Compound & Symmetry & Theory & Result \\
\hline
PbZn2SeTe2 & Cm, #8 & PBEsol & cell volume 717.0 Å³; number of atoms in the cell 24 \\
B-type samarium sesquioxide & - & revPBE & cell volume (30 atoms) 467.1 Å³; volume per atom 15.57 Å³ \\
Al5P2AsSb2 & Imm2 & PBEsol & cell volume 481.8 Å³; number of atoms in the cell 20; volume per atom 24.09 Å³ \\
PtAu4 & I4/m & HISS & cell volume (Z = 2) 169.4 Å³ \\
TiTa3Nb2Ru6 & P4mm, #99 & HSE06 & cell volume 185.6 Å³; number of formula units Z 1 \\
Ti3Be3Al & Cmcm, #63 & PBE & cell volume (28 atoms) 376.6 Å³; volume per atom 13.45 Å³ \\
Ag2Bi2S3Se & C2, #5 & PBEsol & cell volume 357.9 Å³; number of formula units Z 2 \\
NiAg2CuAl4 & P3m1 & r2SCAN-L & cell volume 121.1 Å³; number of atoms in the cell 8 \\
SiO2 & C2/c & MACE-MPA-0 (machine-learned potential) & cell volume 378.6 Å³; number of formula units Z 8 \\
CrCo3 & P-6m2, #187 & OFR2 & cell volume (Z = 1) 41.72 Å³ \\
cadmium dithiocyanate (Cd(SCN)2) & P21/c, #14 & r2SCAN & cell volume 259.7 Å³; number of formula units Z 2 \\
Cs2RbHf3Ge3SbO16 & Pc, #7 & r2SCANh & cell volume 1087 Å³; number of formula units Z 2 \\
MgY2HfO6 & P21/c, #14 & HSE06 & cell volume (Z = 2) 241.9 Å³; volume per atom 12.10 Å³ \\
Ag2CdPbSSe3 & Amm2, #38 & MACE-MPA-0 (machine-learned potential) & cell volume (Z = 4) 920.9 Å³ \\
V3Al & Pm-3n, #223 & HSE06 & cell volume 108.2 Å³; number of atoms in the cell 8 \\
Mn7Al2O6 & C2/m, #12 & PBEsol & cell volume (Z = 2) 326.2 Å³; volume per atom 10.87 Å³ \\